Computed values

CoSi2(111)/1L ZrS3; r2SCAN+rVV10 with HSE06 band edges (remark: this method failed a lab check: a barrier's change between two contacts, against spectra); Schottky barrier height for electrons: 0.382 eV; Schottky barrier height for holes: 1.642 eV
Au(111) contact on Ga7Te10(01-12); r2SCAN+rVV10 with HSE06 band edges (remark: this method failed a lab check: a barrier's change between two metals on one substrate); Schottky barrier height for electrons: 0.772 eV; Schottky barrier height for holes: 0.715 eV
AlN(000-1) with a CuS2 overlayer; r2SCAN with HSE06 band edges (remark: this method failed its lab check); Schottky barrier height for electrons: 3.44 eV; Schottky barrier height for holes: 2.17 eV
Al(100) contact on BaSiO3(001); r2SCAN+rVV10 with HSE06 band edges (remark: this method failed a lab check: a barrier's change between two metals on one substrate); Schottky barrier height for electrons: 1.57 eV; Schottky barrier height for holes: 4.89 eV
TaTe2(20-1) contact on cubic ZnS(100); r2SCAN+rVV10 with HSE06 band edges (remark: this method failed a lab check: a barrier's change between two metals on one substrate); Schottky barrier height for electrons: 2.55 eV; Schottky barrier height for holes: 0.850 eV
P-62m Pd2Si(11-21) on F-43m AlSb(110); r2SCAN+rVV10 with HSE06 band edges (remark: this method failed a lab check: a barrier's change between two metals on one substrate); Schottky barrier height for electrons: 0.989 eV; Schottky barrier height for holes: 0.565 eV
ScPd3(110) contact on MgGeN2(010); r2SCAN+rVV10 with HSE06 band edges (remark: this method failed a lab check: a barrier's change between two metals on one substrate); Schottky barrier height for electrons: 2.08 eV; Schottky barrier height for holes: 2.08 eV
Hf3Ge2 on 3C-SiC(001); r2SCAN with HSE06 band edges (remark: this method failed its lab check); Schottky barrier height for electrons: 0.47 eV; Schottky barrier height for holes: 1.75 eV
TiB2(10-11) contact on MgAl2C2(0001); r2SCAN+rVV10 with HSE06 band edges (remark: this method failed a lab check: a barrier's change between two metals on one substrate); Schottky barrier height for electrons: 1.79 eV; Schottky barrier height for holes: 0.74 eV
Si(001)/TiSi(111) heterointerface with Se atoms occupying Si sites, 2D concentration of 1.12×10¹⁴ atoms per cm²; r2SCAN (remark: an idealized interface; this method failed its lab check); n-type Schottky barrier height: 0.50 eV; p-type SBH: 0.28 eV
In2AsP(001) with a HfGe2 overlayer; r2SCAN with HSE06 band edges (remark: this method failed a lab check: a barrier's change between two contacts on one III–V crystal; this method failed a lab check: a barrier's change between two nitrides or other such compounds on Si or Ge); Schottky barrier height for electrons: 0.02 eV; Schottky barrier height for holes: 0.74 eV
Ni(111) on PbWO4(001) (scheelite structure); r2SCAN+rVV10 with HSE06 band edges; Schottky barrier height for electrons: 1.59 eV
Si(001) with a TiSi2 overlayer, with Se segregated at the interface; r2SCAN with HSE06 band edges (remark: this method failed its lab check); Schottky barrier height for electrons: 0.46 eV; Schottky barrier height for holes: 0.66 eV
ScAl3(110) contact on CoCr2O4(110), lattice match 2; r2SCAN+rVV10 with HSE06 band edges (remark: this method failed a lab check: a barrier's change between two metals on one substrate); Schottky barrier height for electrons: 1.54 eV; Schottky barrier height for holes: 2.31 eV
Fd-3m TiW(100) [bcc (100)] on Cmc21 Si2N2O(110); r2SCAN+rVV10 with HSE06 band edges (remark: this method failed a lab check: a barrier's change between two metals on one substrate); Schottky barrier height for electrons: 3.21 eV; Schottky barrier height for holes: 3.44 eV
LaPd5 on diamond(111); r2SCAN with HSE06 band edges (remark: this method failed its lab check); Schottky barrier height for electrons: 3.86 eV; Schottky barrier height for holes: 1.43 eV
NbAu2(11-20) contact on SrWO4(001); r2SCAN+rVV10 with HSE06 band edges (remark: this method failed a lab check: a barrier's change between two metals on one substrate); Schottky barrier height for electrons: 1.78 eV; Schottky barrier height for holes: 4.17 eV
Pb(111)/1L MoS2; r2SCAN+rVV10 with HSE06 band edges (remark: this method failed a lab check: a barrier's change between two contacts, against spectra); Schottky barrier height for electrons: 0.297 eV; Schottky barrier height for holes: 1.78 eV
Cu3Au(100) contact on Nb2Se9(001); r2SCAN+rVV10 with HSE06 band edges (remark: this method failed a lab check: a barrier's change between two metals on one substrate); Schottky barrier height for electrons: 0.69 eV; Schottky barrier height for holes: 0.80 eV
Fm-3m Ir(110) on R-3c LaAlO3(10-14); r2SCAN+rVV10 with HSE06 band edges (remark: this method failed a lab check: a barrier's change between two metals on one substrate); Schottky barrier height for electrons: 2.28 eV; Schottky barrier height for holes: 2.97 eV
LiF(110) (rock salt type) covered by Al(001); r2SCAN+rVV10 with HSE06 band edges; Schottky barrier height for electrons: 4.69 eV
Zr(0001) contact on AlF3(11-20), lattice match 3; r2SCAN+rVV10 with HSE06 band edges (remark: this method failed a lab check: a barrier's change between two metals on one substrate); Schottky barrier height for electrons: 3.14 eV; Schottky barrier height for holes: 7.61 eV
NiTe2/1L MoSSe (Se side down); r2SCAN+rVV10 with HSE06 band edges (remark: this method failed a lab check: a barrier's change between two contacts, against spectra); Schottky barrier height for electrons: 0.950 eV; Schottky barrier height for holes: 0.998 eV
Td-MoTe2/1L ZrNCl; r2SCAN+rVV10 with HSE06 band edges (remark: this method failed a lab check: a barrier's change between two contacts, against spectra); Schottky barrier height for electrons: 0.286 eV; Schottky barrier height for holes: 2.60 eV